First-principles data

In1 La15 Mg4 (P4/mmm, #123)
functional: DFT-r2SCAN
Fermi-level DOS projected onto La 5d orbitals (per eV per La atom): 1.32
Fermi-level DOS projected onto La 4f orbitals (per eV per La atom): 0.11
Fermi-level DOS projected onto In 5s orbitals (per eV per In atom): 0.034
Fermi-level DOS projected onto In 5p orbitals (per eV per In atom): 0.55

Ca2 P3 Pt7 Zn1 (I-4m2, #119)
functional: DFT-r2SCAN
Fermi-level DOS projected onto Ca 3d orbitals (per eV per Ca atom): 0.14
Fermi-level DOS projected onto Pt 5d orbitals (per eV per Pt atom): 0.25
Fermi-level DOS projected onto Zn 3d orbitals (per eV per Zn atom): 0.005
Fermi-level DOS projected onto P 3p orbitals (per eV per P atom): 0.33

Cu6 La1 Ni6 (Immm, #71)
functional: DFT-r2SCAN
Fermi-level DOS projected onto La 5d orbitals (per eV per La atom): 0.28
Fermi-level DOS projected onto La 4f orbitals (per eV per La atom): 0.048
Fermi-level DOS projected onto Ni 3d orbitals (per eV per Ni atom): 0.82
Fermi-level DOS projected onto Cu 3d orbitals (per eV per Cu atom): 0.11

Nb5 Ta5 W2 (C2/m, #12)
functional: DFT-r2SCAN
Fermi-level DOS projected onto Ta 5d orbitals (per eV per Ta atom): 0.93
Fermi-level DOS projected onto Nb 4d orbitals (per eV per Nb atom): 0.99
Fermi-level DOS projected onto W 5d orbitals (per eV per W atom): 0.71

Hf2 Ni2 Sn1 (P4_2/mnm, #136)
functional: DFT-r2SCAN
Fermi-level DOS projected onto Hf 5d orbitals (per eV per Hf atom): 0.57
Fermi-level DOS projected onto Ni 3d orbitals (per eV per Ni atom): 0.27
Fermi-level DOS projected onto Sn 5s orbitals (per eV per Sn atom): 0.015
Fermi-level DOS projected onto Sn 5p orbitals (per eV per Sn atom): 0.17

Mg1 Sc6 Zr3 (P2_1/m, #11)
functional: DFT-r2SCAN
Fermi-level DOS projected onto Sc 3d orbitals (per eV per Sc atom): 0.92
Fermi-level DOS projected onto Zr 4d orbitals (per eV per Zr atom): 0.93

TmOsB2 (Pnma)
functional: DFT-r2SCAN
Fermi-level DOS projected onto Tm 5d orbitals (per eV per Tm atom): 0.22
Fermi-level DOS projected onto Os 5d orbitals (per eV per Os atom): 0.73
Fermi-level DOS projected onto B 2p orbitals (per eV per B atom): 0.18

Mn1 Zn6 (Fm-3m, #225)
functional: DFT-r2SCAN
Fermi-level DOS projected onto Mn 3d orbitals (per eV per Mn atom): 0.42
Fermi-level DOS projected onto Zn 3d orbitals (per eV per Zn atom): 0.004